Simulation summary

With r2SCAN+rVV10, we obtain for CaGaAlSe$_{4}$ in P4/nbm (at 300 K) a median v$_{g}$ (heat carriers, lowest-κ direction) of 1.6 km s⁻¹ and a median lifetime of phonons carrying heat along the worst-conducting direction of 8.1 ps.

Calculations on Ce$_{2}$CdO$_{2}$Se$_{2}$ in P4$_{2}$/nmc (at 300 K) with r2SCAN meta-GGA yield a median v$_{g}$ (heat carriers, lowest-κ direction) of 1.9 km s⁻¹ and a median lifetime of phonons carrying heat along the worst-conducting direction of 56 ps.

With r2SCAN+U+rVV10, we obtain for 1T-vanadium dichloride (at 300 K) a median v$_{g}$ of heat-carrying phonons along the κ$_{max}$ direction of 2.3 km s⁻¹ and a τ$_{median}$ of heat carriers along the axis of largest κ of 10 ps.

Calculations on BaAu2SiSe4 in I222 (at 300 K) with r2SCAN+rVV10 yield a median v$_{g}$ of heat-carrying phonons along the κ$_{max}$ direction of 1.0 km s⁻¹ and a τ$_{median}$ of heat carriers along the axis of largest κ of 8.6 ps.